Within r2SCAN shifted to the HSE06 gap, AgCuVO₄ (space group Pnma) is found to have a n(0) of 2.27, an electronic contribution to the dielectric constant of 5.14, a n(589 nm) of 2.38, a long-wavelength refractive-index anisotropy of 0.138, a Δn at 589 nm of 0.207 and an Abbe no. of 12.
Co₂InBr₈ (space group C2/m) was studied in r2SCAN+U+rVV10 shifted to the HSE06 gap, where its n(0) equals 3.26, its electronic contribution to the dielectric constant equals 10.6, its n(589 nm) equals 1.79, its long-wavelength refractive-index anisotropy equals 1.959, its Δn at 589 nm equals 0.687 and its direct absorption onset at α = 1 μm⁻¹ equals 0.57 eV.